First-principles data

tetragonal Sc2CoAuC (space group P4/mmm, #123) was studied in r²SCAN, where its number of 3d electrons per scandium atom in filled states equals 1.8, its E_F-referenced center of mass of the occupied Sc 3d partial DOS equals -2.65 eV, its number of 3d electrons per cobalt atom in filled states equals 7.7, its E_F-referenced center of mass of the occupied Co 3d partial DOS equals -2.48 eV, its number of 5d electrons per gold atom in filled states equals 9.6 and its E_F-referenced center of mass of the occupied Au 5d partial DOS equals -5.07 eV.
orthorhombic Ca3In2Bi4 (space group Pnnm, #58) was studied in r²SCAN+rVV10, where its number of 5s electrons per indium atom in filled states equals 1.2, its E_F-referenced center of mass of the occupied In 5s partial DOS equals -5.96 eV, its number of 5p electrons per indium atom in filled states equals 1.9, its number of 6s electrons per bismuth atom in filled states equals 1.7, its E_F-referenced center of mass of the occupied Bi 6s partial DOS equals -10.99 eV and its number of 6p electrons per bismuth atom in filled states equals 4.2.
Within r²SCAN+rVV10, monoclinic K2Tl2SnBr6 (space group C2/m, #12) is found to have a number of 3p electrons per potassium atom in filled states of 6.0, a normalized first moment of the occupied K 3p projected density of states about the VBM of -12.86 eV, a number of 6s electrons per thallium atom in filled states of 2.0, a normalized first moment of the occupied Tl 6s projected density of states about the VBM of -3.99 eV, a number of 6p electrons per thallium atom in filled states of 0.8 and a number of 5s electrons per tin atom in filled states of 1.9.
tetragonal Ti2CrIr (space group P4/mmm, #123) was studied in r²SCAN, where its number of 3d electrons per titanium atom in filled states equals 2.9, its E_F-referenced center of mass of the occupied Ti 3d partial DOS equals -2.10 eV, its number of 3d electrons per chromium atom in filled states equals 5.2, its E_F-referenced center of mass of the occupied Cr 3d partial DOS equals -1.55 eV, its number of 5d electrons per iridium atom in filled states equals 8.0 and its E_F-referenced center of mass of the occupied Ir 5d partial DOS equals -3.69 eV.
trigonal ZrMo3Fe8 (space group P3m1, #156) was studied in r²SCAN, where its number of 4d electrons per zirconium atom in filled states equals 3.2, its E_F-referenced center of mass of the occupied Zr 4d partial DOS equals -2.24 eV, its number of 4d electrons per molybdenum atom in filled states equals 5.4, its E_F-referenced center of mass of the occupied Mo 4d partial DOS equals -2.12 eV, its number of 3d electrons per iron atom in filled states equals 6.7 and its E_F-referenced center of mass of the occupied Fe 3d partial DOS equals -2.62 eV.
triclinic C14H4N4F6 (space group P-1, #2) was studied in r²SCAN+rVV10, where its number of 2p electrons per carbon atom in filled states equals 2.4, its normalized first moment of the occupied C 2p projected density of states about the VBM equals -5.19 eV, its number of 1s electrons per hydrogen atom in filled states equals 0.7, its normalized first moment of the occupied H 1s projected density of states about the VBM equals -5.39 eV, its number of 2p electrons per nitrogen atom in filled states equals 3.5 and its normalized first moment of the occupied N 2p projected density of states about the VBM equals -3.35 eV.
Within r²SCAN, triclinic Fr2Bi2O5 (space group P1, #1) is found to have a number of 6s electrons per bismuth atom in filled states of 1.3, a normalized first moment of the occupied Bi 6s projected density of states about the VBM of -8.48 eV, a number of 6p electrons per bismuth atom in filled states of 1.3, a normalized first moment of the occupied Bi 6p projected density of states about the VBM of -3.09 eV, a number of 2p electrons per oxygen atom in filled states of 5.0 and a normalized first moment of the occupied O 2p projected density of states about the VBM of -1.67 eV.
Within r²SCAN+U+rVV10, InVF2 (space group R-3m) is found to have a number of 2p electrons per fluorine atom in filled states of 5.6 and an E_F-referenced center of mass of the occupied F 2p partial DOS of -8.29 eV.